Computed values

Within r²SCAN, TaPt2B (space group Pnma) is found to have a crystal density of 17.81 g/cc, a ΔE vs. competing phases of 178 meV atom⁻¹, an energy of cohesion of 6.92 eV atom⁻¹ and a DOS at EF of 0.12 per eV per atom.